Computed values

| crystal | symmetry | functional | remark | net magnetic moment [μB per formula unit] |
|---|---|---|---|---|
| monoclinic LiTlCdSe3 | Cm, no. 8 | r2SCAN+rVV10 | - | 0.00 |
| triclinic Lu24Cu23AlO72 | P-1, no. 2 | r2SCAN+U | - | 0.00 |
| monoclinic CaCoF5 | C2/m, no. 12 | AM05 | - | 0.00 |
| rhombohedral Cs2Sr(CO3)2 | R-3m, no. 166 | DFT-HSE06 | - | 0.00 |
| orthorhombic CoFeB | Ima2, no. 46 | AM05 | - | 2.90 |
| triclinic Au2SiS3 | P-1, no. 2 | DFT-r2SCAN | - | 0.00 |
| tetragonal KV2O2F5 | I4/mmm, no. 139 | r2SCAN+rVV10 | - | 0.00 |
| BaYbMg3F10 | P21/c | DFT-r2SCAN | - | 0.00 |
| tetragonal Rh2VSn | I4/mmm, no. 139 | B3LYP | in its own antiferromagnetic order | 0.00 |
| rhombohedral Mo7Co | R-3m, no. 166 | DFT-r2SCAN | not the ground state | 2.50 |
| TaAl2 | Immm | DFT-r2SCAN | - | 0.00 |
| Ni6AlSi | P4/mmm | DFT-r2SCAN | - | 1.23 |